First-principles data

crystal	space group	case	functional	result	experimental value
SrPdCuSb$_{2}$	P4/nmm	-	r2SCAN	maximum ρλ over the transport axes 36.0 ×10⁻¹⁶ Ω m²	-
Mg4SnBi	C2/c	-	r2SCAN	Drude plasma frequency 4.12 eV; rms electron group velocity at E$_{F}$ 7.71 ×10⁵ m/s; λ × ρ$_{0}$ 23.2 ×10⁻¹⁶ Ω m²; smallest intraband plasma frequency 3.71 eV; largest principal value of ω$_{p}$ 4.65 eV; ρ × λ (best axis) 18.9 ×10⁻¹⁶ Ω m²	-
K2AuBr3Cl	Amm2	-	N12	volume 34 Å³/atom	-
Ge$_{5}$P$_{12}$Te$_{5}$	Pm	-	r2SCAN+rVV10	volume 24 Å³/atom	-
La$_{4}$Ga$_{6}$O$_{15}$	Ima2	-	r2SCAN	single-axis rms displacement u$_{rms}$ (La, 0 K) 0.034 angstrom; single-axis rms displacement u$_{rms}$ (Ga, 0 K) 0.039 angstrom; single-axis rms displacement u$_{rms}$ (O, 0 K) 0.059 angstrom	-
LaAgO$_{2}$	P6$_{3}$/mmc	electron transport	HSE06 with spin–orbit coupling	Seebeck coefficient S at T = 900 K and doping concentration 1e+18 cm⁻³ -728 μV K⁻¹; Seebeck coefficient S at T = 900 K and doping concentration 1e+19 cm⁻³ -530 μV K⁻¹; Seebeck coefficient S at T = 900 K and doping concentration 1e+20 cm⁻³ -333 μV K⁻¹; Seebeck coefficient S at T = 900 K and doping concentration 1e+21 cm⁻³ -150 μV K⁻¹	-
CaZn$_{2}$O$_{3}$	P6$_{3}$mc	-	r2SCAN	volume 14 Å³/atom	-
PbY$_{5}$Te$_{4}$	I4/m	-	r2SCAN+rVV10	hyperbolic bandwidth 0.00 eV; average interband dielectric loss factor ε″ over the 800–2500 nm band 4.0	-
PrSi	I4$_{1}$/amd	-	revTPSS	ρ$_{calc}$ 5.81 g/cm^3; electronic DOS g(E$_{F}$) 0.97 per eV per atom	PrSi (FeB type, Pnma): density = 5.84 g/cm³ (X-ray density)
Ba$_{4}$PdO$_{6}$	R$\bar{3}$c	-	Boltzmann equation in r2SCAN	ratio of coherence conductivity κ$_{c}$ to total lattice thermal conductivity κ$_{L}$ at 300 K (BTE with the r2SCAN functional) 10.75 %; anisotropy factor κ$_{lat}$(max)/κ$_{lat}$(min) at T = 300 K from the BTE with the r2SCAN meta-GGA 1.23; minimum principal component of κ$_{ph}$(300 K) from the BTE at the r²SCAN level 2.66 W/mK; mean ratio of phonon line width to phonon frequency at 300 K (DFT-BTE, r2SCAN) 2.32 %; directionally averaged lattice contribution to the thermal conductivity at 300 K (DFT, r2SCAN) 2.87 W/mK	-
CsTlRuF$_{6}$	F$\bar{4}$3m	-	SevenNet-l3i5 (machine-learned potential)	volume 20 Å³/atom	-
IrO$_{2}$	P4$_{2}$/mnm	neutral iridium vacancy, Ir-rich conditions	r2SCAN	formation energy before relaxation 4.81 eV; variation of the total magnetic moment 0.0 μ_B	-
Zn$_{6}$S$_{3}$TeSe$_{2}$	C2	-	PET-OMat-S (machine-learned potential)	volume 23 Å³/atom	-
YCoZn	C2/m	-	r2SCAN	compression modulus 85 GPa	-
Ti3PtO	Cmcm	-	r2SCAN	unscreened Drude ħω_p 3.10 eV; minimum Drude plasma frequency over polarization directions 2.35 eV; position of the lowest plasmon resonance 9.59 eV; −Re(ε)/Im(ε) at a wavelength of 633 nm 0.10; fraction of incident sunlight absorbed by an opaque specimen 40 %; visible light transmittance of a 10 nm film 21 %	-
Li$_{3}$CaSbO$_{5}$	P$\bar{1}$	-	r2SCAN	volume 11 Å³/atom	-